With PBEsol, we obtain for the zirconium hafnium oxide ZrHfO₄ (P2/c) a volume of the unit cell of 167.9 Å³ and a number of formula units Z of 2.
With PBE, we obtain for intermetallic Er₄FeNi₆Ga₆ (Im3̄m) a cell volume V (34 atoms) of 563.0 Å³.
Calculations on Cu3 Ge1 N1 (Pm3̄m) with r2SCAN yield a unit-cell volume (5 atoms) of 61.98 Å³.
Calculations on Cr2Zn2CoNi (Amm2) with r2SCAN yield a unit cell volume of 138.8 Å³, a number of formula units Z of 2 and a volume per atom of 11.56 Å³.
With MACE-MPA-0 (machine-learned potential), we obtain for intermetallic Co₅Fe₃ (Cmmm) a conventional cell volume of 184.7 Å³ and a number of formula units Z of 2.
Calculations on the yttrium carbide Y₃C (Immm) with r²SCAN+D4 yield a volume of the unit cell of 206.7 Å³ and a number of atoms in the cell of 8.
With HSE06, we obtain for the copper aluminum gallium telluride Cu₂AlGaTe₄ (Pc) a unit-cell volume of 442.7 Å³ and a number of formula units Z of 2.
Calculations on the calcium magnesium silicide Ca₂MgSi₂ (P4/mbm) with r2SCAN yield a cell volume (10 atoms) of 234.9 Å³.
With r2SCAN, we obtain for Y2RhSi3 (P6/mmm) a volume of the conventional unit cell (12 atoms) of 230.2 Å³ and a volume per atom of 19.18 Å³.
Calculations on ordered Cd₀.₂₅Zn₀.₇₅S₀.₇₅Te₀.₂₅ (P3m1) with Stillinger-Weber (force field) yield a conventional cell volume (8 atoms) of 186.3 Å³.
Calculations on CaAlSn5 (P-3m1) with r2SCAN yield a conventional cell volume (70 atoms) of 2190 Å³.
Calculations on ordered TiTa₀.₅Nb₀.₅C₂ (P4mm) with HSE06 yield a cell volume V of 84.41 Å³, a number of atoms in the cell of 8 and a volume per atom of 10.55 Å³.
Calculations on intermetallic Cu₆Ga₂Al (P6̄2m) with PBEsol yield a volume of the unit cell of 111.8 Å³ and a number of formula units Z of 1.
Calculations on ReCr5 (Cmmm) with SevenNet-l3i5 (machine-learned potential) yield a cell volume V (12 atoms) of 146.9 Å³ and a volume per atom of 12.24 Å³.
With MACE-MPA-0 (machine-learned potential), we obtain for the platinum ruthenium nickel silicide PtRuNiSi₃ (Pm) (remark: doubtful: it relaxed to a cell whose proportions differ from the given one's by over 8%) a volume of the conventional unit cell of 158.1 Å³, a number of formula units Z of 2 and a volume per atom of 13.18 Å³.
Calculations on the aluminum tantalum niobium oxide Al₂TaNbO₈ (Cm) with MACE-MPA-0+D3(BJ) (machine-learned potential) yield a cell volume of 289.3 Å³ and a number of formula units Z of 2.